First-principles data

compound & space group & theory & result \\
\hline
Tl2TiO3 & No. 2 & r²SCAN & conventional cell volume (Z = 2) 229.9 Å³; volume per atom 19.16 Å³ \\
SrInGa & No. 62 & PBE+D3(BJ) & cell volume V (12 atoms) 316.1 Å³ \\
PbTi2SnO6 & No. 1 & r2SCAN+rVV10 & conventional cell volume (20 atoms) 286.4 Å³ \\
MgScVS4 & No. 91 & r2SCAN+rVV10 & volume of the unit cell 565.9 Å³; number of atoms in the cell 28 \\
MgZn3O4 & No. 215 & rigid-ion Morse (force field) & unit cell volume 94.14 Å³; number of formula units Z 1; volume per atom 11.77 Å³ \\
Al3PtAu2 & No. 123 & GGA-PBEsol & unit cell volume (6 atoms) 92.24 Å³; volume per atom 15.37 Å³ \\
RbK3Zn2As2H2 & No. 6 & LDA & cell volume V (10 atoms) 243.4 Å³ \\
Mn2AlPd9 & P-3m1 & r²SCAN & conventional cell volume 176.7 Å³; number of atoms in the cell 12 \\
SrPbGe2O6 & No. 123 & SevenNet-0 (machine-learned potential) & conventional cell volume 116.6 Å³; number of formula units Z 1; volume per atom 11.66 Å³ \\
In2Sc3N5 & R3m & MACE-MPA-0 (machine-learned potential) & unit cell volume (hexagonal axes, 30 atoms) 457.7 Å³; volume per atom 15.26 Å³ \\
BaNi5As2 & No. 71 & r²SCAN & unit-cell volume (16 atoms) 248.0 Å³; volume per atom 15.50 Å³ \\
VPdNi4 & No. 216 & r²SCAN & unit cell volume (Z = 4) 278.4 Å³; volume per atom 11.60 Å³ \\
TiWO5 & Pmn21 & r²SCAN & cell volume (14 atoms) 184.2 Å³ \\
Cs3PdH3 & P4/mmm & r²SCAN & unit cell volume 202.2 Å³; number of atoms in the cell 7; volume per atom 28.88 Å³ \\
NaLa2TaS5O & No. 1 & GGA-PBEsol & unit cell volume 216.7 Å³; number of formula units Z 1 \\
SrPdPb3 & I4mm & HSE & cell volume V (10 atoms) 291.9 Å³ \\
Cs2SnGeBr6 & No. 123 & PBE+D3 & unit cell volume 372.7 Å³; number of atoms in the cell 10 \\
Mn2TaSi2 & No. 57 & GGA-PBE & cell volume V 257.2 Å³; number of formula units Z 4 \\
Cu2ZnO4 & I41/a & PET-OMAD-S (machine-learned potential) & cell volume V (Z = 4) 285.0 Å³ \\
Co3NiMn4 & No. 229 & LDA & conventional cell volume (16 atoms) 173.1 Å³ \\
NbTc & No. 221 & GGA-PBE & cell volume V (Z = 1) 32.32 Å³; volume per atom 16.16 Å³ \\
K3ScSb2Se6 & No. 12 & r2SCAN+rVV10 & unit-cell volume (Z = 2) 666.7 Å³; volume per atom 27.78 Å³ \\
alpha-TiNBr & Pmmn & r2SCAN+rVV10 & unit-cell volume (Z = 2) 109.5 Å³; volume per atom 18.25 Å³ \\
CaCu4P2 & No. 136 & GGA-PBEsol & cell volume V (14 atoms) 193.5 Å³; volume per atom 13.82 Å³ \\